{"formula": "HfPtS4", "sg": "P-3m1, No. 164", "case": "on the lattice of HfZrS4", "xc": "MS0", "calculated band gap [eV]": 1.3}